Computed values

Q: What does r2SCAN meta-GGA give for K2Na2ZnAs2 (R-3m)?
A: The volume of the unit cell (hexagonal axes, 21 atoms) is 670.1 Å³.

Task: estimate the vdW-DF-C09 result for alpha-aluminum hydride.
Answer: volume of the unit cell (hexagonal axes, 24 atoms) 197.9 Å³

Q: What does r2SCANh give for Ti7RuO16 (#71)?
A: The volume of the unit cell is 496.8 Å³, the number of atoms in the cell is 48 and the volume per atom is 10.35 Å³.

Q: What does PET-OMat-S (machine-learned potential) give for TaMoW6 (Cmmm)?
A: The volume of the unit cell is 261.3 Å³, the number of formula units Z is 2 and the volume per atom is 16.33 Å³.

Task: estimate the r2SCAN+U result for K2Cu3PdF12 (C2).
Answer: volume of the unit cell (Z = 2) 553.3 Å³

Q: What does r2SCAN meta-GGA give for dolomite CaMgC2O6?
A: The volume of the unit cell (hexagonal axes, 30 atoms) is 319.5 Å³.

Task: estimate the PBE+U result for Sr3FeSi5O14 (#1).
Answer: volume of the unit cell (23 atoms) 297.4 Å³

Task: estimate the DFT-LDA result for Al2GeTe (I-42d).
Answer: volume of the unit cell (Z = 4) 415.7 Å³